crystal	symmetry	method	calculated excess of the least direct gap over the band gap by DD-RSH-CAM [eV]
ZnBe2Se3	P3m1, trigonal	DD-RSH-CAM with spin-orbit coupling	0.77
NaCl-type barium polonide	-	DD-RSH-CAM with spin-orbit coupling	0.56